Computed values

r2SCAN meta-GGA gives LiBC in P63/mmc, no. 194 a volume of the unit cell (Z = 2) of 45.54 Å³ and a volume per atom of 7.590 Å³.
DFT (PBEsol) predicts that BaSiF6 in R-3m, no. 166 has a volume of the unit cell (hexagonal axes, 24 atoms) of 309.8 Å³ and a volume per atom of 12.91 Å³.
EAM (force field) predicts that TaW2 in Fmmm has a volume of the unit cell (Z = 4) of 197.4 Å³.
r2SCAN meta-GGA predicts that MgSc5Ir4 in P4/mmm, no. 123 has a volume of the unit cell of 183.6 Å³ and a number of atoms in the cell of 10.
r2SCAN+D3(BJ) gives AgInP2Se6 in P-31c a volume of the unit cell of 488.4 Å³ and a number of atoms in the cell of 20.
MACE-MPA-0 (machine-learned potential) predicts that ZnPb5Se6 in C2/m has a volume of the unit cell of 681.1 Å³, a number of formula units Z of 2 and a volume per atom of 28.38 Å³.
MACE-MPA-0 (machine-learned potential) predicts that Zr5Ge in P-62m, no. 189 has a volume of the unit cell (Z = 1) of 129.0 Å³ and a volume per atom of 21.50 Å³.
r2SCAN+rVV10 gives LiMnSb in P63mc, no. 186 a volume of the unit cell of 126.9 Å³, a number of formula units Z of 2 and a volume per atom of 21.15 Å³.
HSE06 hybrid DFT gives CaZrHf2O7 in C2, no. 5 a volume of the unit cell (22 atoms) of 340.3 Å³ and a volume per atom of 15.47 Å³.
r2SCAN meta-GGA predicts that AgAlO2 in C2/m, no. 12 has a volume of the unit cell (32 atoms) of 467.5 Å³ and a volume per atom of 14.61 Å³.
HSE06 hybrid DFT predicts that Ba2PbO4 in Cmce, no. 64 has a volume of the unit cell of 493.1 Å³, a number of formula units Z of 4 and a volume per atom of 17.61 Å³.
PBE+D3 gives In4N3P in P3m1, no. 156 a volume of the unit cell of 143.1 Å³, a number of atoms in the cell of 8 and a volume per atom of 17.89 Å³.
r2SCAN+rVV10 predicts that HoZrSb in I4/mmm has a volume of the unit cell (Z = 4) of 297.4 Å³.
DFT (PBEsol) gives Ti2MoNi in Fm-3m, no. 225 a volume of the unit cell (16 atoms) of 224.6 Å³.
r2SCAN+rVV10 predicts that Zr10Sn7 in P-31m, no. 162 has a volume of the unit cell (17 atoms) of 382.0 Å³.
BEEF-vdW gives KH3Se2O6 in Pbcn, no. 60 a volume of the unit cell of 725.8 Å³ and a number of formula units Z of 4.
DFT (PBEsol) gives GaAl2N3 in Cm, no. 8 a volume of the unit cell (Z = 4) of 258.3 Å³.
vdW-DF-cx predicts that VCo2Zn in Fm-3m has a volume of the unit cell (Z = 4) of 180.6 Å³.
DFT (PBEsol) gives V6CoPd in Pm-3, no. 200 a volume of the unit cell (Z = 1) of 102.0 Å³.
DFT (PBEsol) gives BaSrNiSbO6 in F-43m a volume of the unit cell (40 atoms) of 495.7 Å³.
r2SCAN meta-GGA gives ZrNbNO3 in P21 a volume of the unit cell (12 atoms) of 136.1 Å³.
r2SCAN meta-GGA gives NaSi6N4 in Cc, no. 9 a volume of the unit cell of 1194 Å³ and a number of formula units Z of 8.
WC gives RbO3Cl in R3m, no. 160 a volume of the unit cell (hexagonal axes) of 252.0 Å³ and a number of formula units Z of 3.
HSE06 hybrid DFT gives La4PS3 in I4/mmm, no. 139 a volume of the unit cell (Z = 2) of 411.7 Å³.